Calculated properties

LaGeSi [Immm, #71]
functional: DFT (r2SCAN)
mean Bader basin volume (La): 23.1 Å³
mean Bader basin volume (Ge): 24.6 Å³
mean Bader basin volume (Si): 21.6 Å³